compound  symmetry  system  method  calculated band-gap energy [eV]
CrMoCN  P3m1  -2% biaxial strain in the (0001) plane  GGA-PBEsol  0.0
Mg2AsI6Br  #147  -  HSE  3.3
MgMn3TiO8 (magnesium manganese titanium oxide)  #12  -  HSE  2.4
Ca-Pd-Ag-Au compound CaPdAgAu  #119  -  r²SCAN  0.0
SbSiSe3  P21/c  -  HSE06+D3  1.8
AgNaSbAs  #33  -  HSE  0.7
Au2Ge (gold germanide)  #12  -  HSE  0.0
Cs2KNaOI2  Immm  +1.2% biaxial strain in the (001) plane  HSE  2.7
K2Ga2As3 (potassium gallium arsenide)  #14  -  DD-PBE0  1.7
Ca3SeC3  #65  +1.5% axial strain in the [010] direction  HSE  1.0
Y-Ru-Al compound YRuAl  #189  -  HSE  0.0
YNi2P2  P4/nmm  -  r²SCAN  0.0